DFT results

compound	space group	functional	result
MgSc₂Cd	P4/mmm	HSE06	cell volume V 89.78 Å³; number of formula units Z 1
Mg₃P₂	Pn-3m	MACE-MPA-0 (machine-learned potential)	cell volume V 216.3 Å³; number of atoms in the cell 10
Bi₇O₅F₁₁	C2	HSEsol	cell volume V 669.3 Å³; number of formula units Z 2; volume per atom 14.55 Å³
PtMn₃	Pm-3m	PBE	cell volume V 48.28 Å³; number of atoms in the cell 4
ZnPt3O6	Cmmm	r2SCAN	cell volume V 224.2 Å³; number of atoms in the cell 20
CaAgIn₂	Cmcm	r2SCAN	cell volume V 385.2 Å³; number of atoms in the cell 16
Zr₂Ga	I4/mcm	HISS+SOC	cell volume V 244.4 Å³; number of formula units Z 4; volume per atom 20.37 Å³
Zn2InGa2	I4/mmm	r2SCAN	cell volume V (10 atoms) 186.8 Å³